{"compound": "CaCuIrO5", "space_group": "P-1, No. 2", "method": "r²SCAN+U", "unsigned on-site spin magnetic moment (Cu, w/ SOC) [μ_B]": 0.60}
{"compound": "Sc2HfCo", "space_group": "Cmcm, No. 63", "method": "r2SCAN meta-GGA", "unsigned on-site spin magnetic moment (Co, w/ SOC) [μ_B]": 0.50}